crystal, space group, method, quadrupole coupling size (V) [MHz], highest NQR line (V) [MHz]
TaNb3V, C2/m, r²SCAN, 0.751, 0.161